In2Te2S (Imm2) by r2SCAN => n (E ∥ a) 2.821, refractive index for polarisation parallel to the b-axis 2.880, n (E ∥ c) 2.665
In4Se3 (Pnnm), holes by HSE06 + spin-orbit coupling => highest power factor normalised by the relaxation time at room temperature 3.3 ×10¹⁰ W/(m K² s), highest power factor normalised by the relaxation time at 600 K 6.8 ×10¹⁰ W/(m K² s), highest power factor normalised by the relaxation time at 900 K 11 ×10¹⁰ W/(m K² s)
MgPt₂Cu (P4/mmm) by r2SCAN => real part of the relative permittivity at 633 nm -6.2, imaginary part of the dielectric function at 633 nm 19
AuCd-type MoPt, sheared by +2.4% between the [010] and [001] axes by r²SCAN+SOC => average DOS within approximately ±0.2 eV of the Fermi level 0.669 states/eV per atom, average electron speed at the Fermi level 3.792 10⁵ m/s, strain energy per atom 3.666 meV atom⁻¹, shear stress 3.213 GPa
BaP₄Te₂ (Pnma) by r²SCAN+rVV10 => shear modulus μ 21 GPa, tensile modulus 53 GPa
(001) Be₃GePN₅ surface (C2) by r2SCAN => surface energy γ 2.57 J/m^2
Ba₅N₂SeS (Cm), in the Sr₅N₂SeS lattice by RS-DDH => calculated electronic band gap 1.39 eV
silver chromium dioxide (P2/c) by r²SCAN+U => centroid of the Ag-projected phonon DOS 126 cm^-1, centroid of the Cr-projected phonon DOS 317 cm^-1, centroid of the O-projected phonon DOS 486 cm^-1
pyrite CoS₂(100)/rhombohedral Bi(0001) by r²SCAN+rVV10 => work of interfacial separation 0.46 J/m^2, minimum interfacial distance 3.04 Å, work function of CoS₂ minus that of Bi 0.55 eV
LaInOSe₂ (P4/nmm) by r²SCAN + spin-orbit coupling (remark: The undoped crystal's own electrons and holes change the coefficient by 10 μV/K or more up to 10¹⁸ per cm³ at 900 K, and the second set's often at heavier doping and lower temperature too. Those values hang on the gap, and on giving electrons and holes the same relaxation time. r2SCAN usually makes a gap too narrow. HSE06 gives these bands a gap of 1.59 eV) => Seebeck coefficient Sa of the undoped material at 600 K -67 μV/K, Seebeck coefficient Sa of the undoped material at 900 K -95 μV/K, c-axis Seebeck coefficient αc (undoped, T = 600 K) -341 μV/K, c-axis Seebeck coefficient αc (undoped, T = 900 K) -333 μV/K
(110) IrSbAs surface (P2₁/c), film 8.5 angstroms in thickness by HSE06 => calculated electronic band gap 0.00 eV [experiment: bulk IrSbAs (phase not stated): band gap = 0.4 eV (ceramic, approximate thermal gap, sintered sample, data up to 800 K, resistivity versus temperature)]
Mg₅RuZn₆ (Cmmm) by r2SCAN => real part of the relative permittivity at 633 nm -10, imaginary part of the dielectric function at 633 nm 31
ErPdSb (F-43m) by r2SCAN => B/G ratio 2.01, longitudinal wave velocity 4.19 km/s, shear sound velocity 2.29 km/s, average sound velocity 2.56 km/s, T_Debye 267 K, minimum lattice thermal conductivity κ_min 0.60 W/(m·K)
Ce₃YN₄ (Cmmm) by r2SCAN => unscreened Drude plasma frequency ħω_p 2.93 eV, lowest bare plasma energy over all polarisations 2.87 eV, lowest plasmon frequency 12.81 eV, fraction of incident sunlight absorbed by an opaque specimen 65 %, luminous transmittance of a 10 nm thick film 46 %, width of the hyperbolic frequency range 0.00 eV
Ca₂LaAgSe₄ (P2/m) by r²SCAN+rVV10 => B0 57 GPa
LaMg₂Ni (Cmcm) by r2SCAN => per cent change in a-axis length for a unit-cell volume change of 1 per cent 0.34, percent change in lattice parameter b per 1% change in volume 0.30, Δc/c0 in percent at a ΔV/V0 of 1% 0.36
BaIrGa₂ (P6₃/mmc) by r2SCAN => nearest-neighbour Ir–Ga distance 2.55 Å, nearest-neighbour Ba–Ga distance 3.43 Å
durangite (NaAl(AsO₄)F) by r²SCAN+rVV10 => calculated electronic band gap 4.78 eV
gadolinium sulfofluoride (P4/nmm), T/K = 300 by r2SCAN => upper cut-off frequency enclosing 50% of the integrated spectral thermal conductivity κ(ω) 65 cm^-1, upper cut-off frequency enclosing 90% of the integrated spectral thermal conductivity κ(ω) 202 cm^-1
Pd₁₄AgAu (Amm2) by r²SCAN + spin-orbit coupling => magnetic anisotropy constant K 0.12 MJ/m³, magnetic anisotropy ΔE 0.013 meV per magnetic atom, spin magnetization μ₀M 0.25 T
filled skutterudite ThOs₄As₁₂ by r2SCAN => V/N 18.4 Å3/atom
AgZnInSe₃ (Cm), V_Ag, in the growth limit that most favours this defect by r²SCAN+rVV10 with HSE06 band edges (remark: further charges may be stable) => formation energy (EF = Eg/2) 0.30 eV
KCuSe (Cmcm) by r²SCAN+rVV10 => calculated smallest direct band-gap energy Eg,dir 1.75 eV
MgHg₂Hf₃Ti₃Ag₃ (Cmm2) by r2SCAN => calculated electronic band gap 0.00 eV